[DFT-r2SCAN] Cs2KRhH6 (space group Fm-3m): unit cell volume (Z = 4) = 692.8 Å³